First-principles data

| Formula | Symmetry | Functional | Remark | Ratio of bulk modulus to shear modulus | Speed of longitudinal sound waves [km s⁻¹] | Transverse acoustic velocity [km s⁻¹] | Mean acoustic wave velocity [km s⁻¹] | Θ_D [K] | κ_ph,min [W/(m K)] |
|---|---|---|---|---|---|---|---|---|---|
| CuNbF6 | Fm-3m | r2SCAN | - | 6.35 | 4.27 | 1.54 | 1.75 | 204 | 0.62 |
| In₃Zr₁₂Sc | P4/mmm | r2SCAN | metallic, and in good metals electrons carry most of the heat | 1.95 | 4.83 | 2.66 | 2.97 | 312 | 0.71 |
| CmSi₂ | I4₁/amd | r2SCAN | - | 2.27 | 4.01 | 2.11 | 2.36 | 262 | 0.63 |
| AuPd₂SrGe | P4/nmm | r2SCAN | metallic, and in good metals electrons carry most of the heat | 2.32 | 4.00 | 2.09 | 2.34 | 255 | 0.61 |
| In₃Sb | Pmmm | r²SCAN+rVV10 | metallic, and in good metals electrons carry most of the heat | 4.34 | 2.77 | 1.16 | 1.31 | 131 | 0.32 |
| Re2Co21B6 | Fm-3m | r2SCAN | metallic, and in good metals electrons carry most of the heat | 2.34 | 6.46 | 3.37 | 3.77 | 528 | 1.6 |
| Nb₂SrO₆ | C2/m | r2SCAN | - | 2.04 | 5.87 | 3.20 | 3.56 | 433 | 1.1 |
| Zn₃NiTa₂ | P6₃/mmc | r2SCAN | metallic, and in good metals electrons carry most of the heat | 1.76 | 5.13 | 2.92 | 3.24 | 400 | 1.0 |
| NiCu2Zn | I-4m2 | r2SCAN | metallic, and in good metals electrons carry most of the heat | 2.60 | 5.27 | 2.66 | 2.98 | 393 | 1.2 |
| La2MgO4 | Cmce | r2SCAN | - | 1.64 | 6.07 | 3.52 | 3.90 | 485 | 1.3 |
| Au₃La₄Ge | Pmm2 | r2SCAN | metallic, and in good metals electrons carry most of the heat | 3.62 | 3.19 | 1.43 | 1.61 | 159 | 0.37 |
| SrCaSi | P4/nmm | r2SCAN | - | 1.52 | 5.02 | 2.97 | 3.29 | 304 | 0.59 |